Computed values

Task: estimate the DFT (PBEsol) result for AlZnLa in Imm2, No. 44.
Answer: conventional cell volume (Z = 4) 265.7 Å³ and volume per atom 22.14 Å³

Task: estimate the DFT (PBEsol) result for AgZr$_2$ in I4/mmm, No. 139.
Answer: conventional cell volume (Z = 2) 123.3 Å³ and volume per atom 20.55 Å³

Q: What does r2SCAN+D3(BJ) give for KF in Fm-3m?
A: The volume of the conventional unit cell (Z = 4) is 147.5 Å³.

Q: What does HSE06 hybrid DFT give for Nb$_3$Bi$_4$LiO$_{14}$ in C2/c, No. 15?
A: The conventional cell volume is 1197 Å³, the number of formula units Z is 4 and the volume per atom is 13.61 Å³.

Q: What does r2SCAN meta-GGA give for Cu$_8$KSe$_8$ in Cmmm, No. 65?
A: The unit-cell volume (34 atoms) is 739.5 Å³ and the volume per atom is 21.75 Å³.

Q: What does DFT (PBEsol) give for GeSi$_2$ in P3m1, No. 156?
A: The conventional cell volume (Z = 2) is 126.0 Å³.

Q: What does AM05 give for PtCo$_2$V$_3$ in P4/mmm, No. 123?
A: The volume of the conventional unit cell is 72.53 Å³, the number of atoms in the cell is 6 and the volume per atom is 12.09 Å³.

Task: estimate the MACE-MPA-0 (machine-learned potential) result for Fe$_4$PtCo$_4$ in I4/mmm, No. 139.
Answer: unit cell volume (Z = 2) 219.3 Å³